First-principles data

Q: What does DFT (r2SCAN) give for Zn8Ga6Al [R-3]?
A: The plasma frequency ωp is 6.21 eV, the root mean square (RMS) electron velocity on the Fermi surface is 9.37 ×10⁵ m/s, the figure of merit ρ0λ is 12.7 ×10⁻¹⁶ Ω m², the lowest free-carrier plasma energy is 5.96 eV, the largest principal plasma frequency is 6.69 eV and the resistivity × MFP along the best axis is 11.2 ×10⁻¹⁶ Ω m².

Task: estimate the DFT (r2SCAN) result for RbLiHfS3 [Cmcm] (600 K).
Answer: lattice thermal conductivity along the a axis 1.8 W m-1 K-1, b-direction phonon thermal conductivity kph 0.51 W m-1 K-1 and κ_lat (c axis) 1.6 W m-1 K-1

Task: estimate the SCAN result for In2Al3P5 [I-4m2] (at a pressure of 2 GPa).
Answer: computed direct gap Eg,dir 1.702 eV

Task: estimate the DFT (r2SCAN) result for Ti3Ga5 [Pmmm].
Answer: length of lattice vector a 3.836 Å, cell length b 3.996 Å, unit-cell parameter c 8.082 Å, ρ_calc 6.598 g cm⁻³ and ⟨dNN⟩ 2.699 Å

Task: estimate the hybrid DFT (HSE06) result for MgY3N [Pm-3m] (-3% biaxial strain in the (001) plane).
Answer: computed bandgap energy 0.0 eV

Q: What does DFT (r2SCAN) give for La3Zr [I4/mmm]?
A: The reflectance at 450 nm is 71 %, the reflectance at 550 nm is 70 %, the reflectance at 633 nm is 70 % and the reflectance at 650 nm is 70 %.

Task: estimate the DFT (r2SCAN) result for NaPt2S3 [P63mc].
Answer: Bader partial charge averaged over Na sites 0.87 e, Bader partial charge averaged over Pt sites 0.23 e and Bader partial charge averaged over S sites -0.45 e

Q: What does r²SCAN with HSE06 band edges give for C(N) in chalcopyrite zinc tin nitride?
A: The number of singly occupied orbitals in the +2 charge state is 1, the number of singly occupied orbitals in the 0 charge state is 1 and the number of singly occupied orbitals in the -1 charge state is 0.00.

Task: estimate the DFT (r2SCAN) result for the Ir2Si(110) surface [Fm-3m].
Answer: surface energy σ 2.2 J m⁻²

Q: What does DFT (r2SCAN) give for CrPS [P213]?
A: The spin splitting between the valence band edges is 0.06 eV and the width of the fully spin-polarized energy window above the CBM is 0.07 eV.

Task: estimate the DFT (r2SCAN) result for Sr2Pt8P [Amm2].
Answer: EFG Vzz (Sr) 2.93 ×10²¹ V/m², Sr-site field-gradient asymmetry parameter 0.50, Sr quadrupolar coupling constant CQ (absolute value) 21.6 MHz, highest pure quadrupole resonance frequency of strontium 3.52 MHz, EFG Vzz (P) 3.37 ×10²¹ V/m² and P-site field-gradient asymmetry parameter 0.62

Task: estimate the DFT (r2SCAN) result for Ag4Au8Ga [Pmm2].
Answer: ε2^inter(3 eV) 5.3 and ε2^inter(5 eV) 4.5